Simulation summary

Crystal  Symmetry  Method  Remark  Result
Cs2NaGaF6  R-3m  r2SCAN meta-GGA  -  lattice thermal conductivity along the a axis at 300 K from the Boltzmann transport equation with r2SCAN 1.24 W/(m K); phonon thermal conductivity along b at 300 K from r²SCAN Boltzmann transport calculations 1.24 W/(m K); lattice thermal conductivity κL in the c direction at 300 K from the phonon BTE with the r2SCAN functional 1.12 W/(m K); mean free path above which phonons carry half of the heat at 300 K (Boltzmann transport, r²SCAN) 17.6 nm; Tr(κL)/3 of the isotopically pure material at 300 K (BTE, r2SCAN functional) 1.20 W/(m K); fractional four-phonon contribution to the inverse lifetime of heat-carrying phonons at 300 K from Boltzmann transport theory at the r2SCAN level 12.0 %
GaO6Sc3  R-3, #148  r2SCAN meta-GGA  -  lattice thermal conductivity along the a axis at 300 K from the Boltzmann transport equation with r2SCAN 13.08 W/(m K); phonon thermal conductivity along b at 300 K from r²SCAN Boltzmann transport calculations 13.08 W/(m K); lattice thermal conductivity κL in the c direction at 300 K from the phonon BTE with the r2SCAN functional 12.03 W/(m K); mean free path above which phonons carry half of the heat at 300 K (Boltzmann transport, r²SCAN) 63.5 nm; Tr(κL)/3 of the isotopically pure material at 300 K (BTE, r2SCAN functional) 12.76 W/(m K); fractional four-phonon contribution to the inverse lifetime of heat-carrying phonons at 300 K from Boltzmann transport theory at the r2SCAN level 2.4 %
Ag3Hg2In3Te8  P-4, #81  r2SCAN+rVV10  -  lattice thermal conductivity along the a axis at 300 K from the Boltzmann transport equation with r2SCAN 0.74 W/(m K); phonon thermal conductivity along b at 300 K from r²SCAN Boltzmann transport calculations 0.74 W/(m K); lattice thermal conductivity κL in the c direction at 300 K from the phonon BTE with the r2SCAN functional 0.60 W/(m K); mean free path above which phonons carry half of the heat at 300 K (Boltzmann transport, r²SCAN) 29.6 nm; Tr(κL)/3 of the isotopically pure material at 300 K (BTE, r2SCAN functional) 0.69 W/(m K); fractional four-phonon contribution to the inverse lifetime of heat-carrying phonons at 300 K from Boltzmann transport theory at the r2SCAN level 35.0 %
CaO5Te2  P21/c, #14  r2SCAN meta-GGA  -  lattice thermal conductivity along the a axis at 300 K from the Boltzmann transport equation with r2SCAN 1.43 W/(m K); phonon thermal conductivity along b at 300 K from r²SCAN Boltzmann transport calculations 1.14 W/(m K); lattice thermal conductivity κL in the c direction at 300 K from the phonon BTE with the r2SCAN functional 1.76 W/(m K); mean free path above which phonons carry half of the heat at 300 K (Boltzmann transport, r²SCAN) 21.1 nm; Tr(κL)/3 of the isotopically pure material at 300 K (BTE, r2SCAN functional) 1.35 W/(m K); fractional four-phonon contribution to the inverse lifetime of heat-carrying phonons at 300 K from Boltzmann transport theory at the r2SCAN level 13.5 %
CdI2-type S2Si  P-3m1, #164  r2SCAN+rVV10  -  lattice thermal conductivity along the a axis at 300 K from the Boltzmann transport equation with r2SCAN 35.53 W/(m K); phonon thermal conductivity along b at 300 K from r²SCAN Boltzmann transport calculations 35.53 W/(m K); lattice thermal conductivity κL in the c direction at 300 K from the phonon BTE with the r2SCAN functional 2.90 W/(m K); mean free path above which phonons carry half of the heat at 300 K (Boltzmann transport, r²SCAN) 29.9 nm; Tr(κL)/3 of the isotopically pure material at 300 K (BTE, r2SCAN functional) 24.99 W/(m K); fractional four-phonon contribution to the inverse lifetime of heat-carrying phonons at 300 K from Boltzmann transport theory at the r2SCAN level 3.6 %
P2SrZr  R-3m, #166  r2SCAN meta-GGA  without scattering by electrons; metallic, and in good metals electrons carry most of the heat; the lattice part leaves out scattering by electrons, so may be too high  lattice thermal conductivity along the a axis at 300 K from the Boltzmann transport equation with r2SCAN 9.28 W/(m K); phonon thermal conductivity along b at 300 K from r²SCAN Boltzmann transport calculations 9.28 W/(m K); lattice thermal conductivity κL in the c direction at 300 K from the phonon BTE with the r2SCAN functional 9.08 W/(m K); Tr(κL)/3 of the isotopically pure material at 300 K (BTE, r2SCAN functional) 9.43 W/(m K); lattice contribution to the thermal conductivity at 300 K, maximized over direction (Boltzmann equation, r2SCAN functional) 9.28 W/(m K)
AgCuIn2Se2Te2  C2, #5  r2SCAN+rVV10  -  lattice thermal conductivity along the a axis at 300 K from the Boltzmann transport equation with r2SCAN 2.11 W/(m K); phonon thermal conductivity along b at 300 K from r²SCAN Boltzmann transport calculations 1.82 W/(m K); lattice thermal conductivity κL in the c direction at 300 K from the phonon BTE with the r2SCAN functional 2.28 W/(m K); mean free path above which phonons carry half of the heat at 300 K (Boltzmann transport, r²SCAN) 75.7 nm; Tr(κL)/3 of the isotopically pure material at 300 K (BTE, r2SCAN functional) 2.08 W/(m K); fractional four-phonon contribution to the inverse lifetime of heat-carrying phonons at 300 K from Boltzmann transport theory at the r2SCAN level 26.0 %
Be3O4Sr  P-62c, #190  r2SCAN meta-GGA  -  lattice thermal conductivity along the a axis at 300 K from the Boltzmann transport equation with r2SCAN 9.45 W/(m K); phonon thermal conductivity along b at 300 K from r²SCAN Boltzmann transport calculations 9.45 W/(m K); lattice thermal conductivity κL in the c direction at 300 K from the phonon BTE with the r2SCAN functional 9.04 W/(m K); mean free path above which phonons carry half of the heat at 300 K (Boltzmann transport, r²SCAN) 10.4 nm; Tr(κL)/3 of the isotopically pure material at 300 K (BTE, r2SCAN functional) 9.34 W/(m K); fractional four-phonon contribution to the inverse lifetime of heat-carrying phonons at 300 K from Boltzmann transport theory at the r2SCAN level 7.2 %